DFT results

1. hexagonal Co13Y3B2 (space group P6/mmm): r2SCAN meta-GGA local magnetic moment on B -0.07 μ_B